r2SCAN meta-GGA gives Ba2TiTaO6 [P4/mmm] a cell volume V (10 atoms) of 133.3 Å³ and a volume per atom of 13.33 Å³.
r2SCAN meta-GGA gives InGaO3 [#15] a cell volume V of 495.6 Å³ and a number of formula units Z of 8.
HISS+SOC predicts that ReWCr10 [#2] has a cell volume V of 142.7 Å³ and a number of formula units Z of 1.
r2SCAN meta-GGA predicts that Sc2O2Se [P-3m1] has a cell volume V of 71.55 Å³, a number of formula units Z of 1 and a volume per atom of 14.31 Å³.
GGA-PBE gives galena (lead sulphide) a cell volume V (8 atoms) of 216.0 Å³.
r2SCAN meta-GGA predicts that TiNb2Mn4Al [#123] has a cell volume V (8 atoms) of 121.0 Å³ and a volume per atom of 15.12 Å³.
rev-vdW-DF2 gives Hf2P3I3 [#6] a cell volume V of 242.5 Å³ and a number of formula units Z of 1.
r2SCAN meta-GGA predicts that LiSr8 [I4/mmm] has a cell volume V (18 atoms) of 943.9 Å³.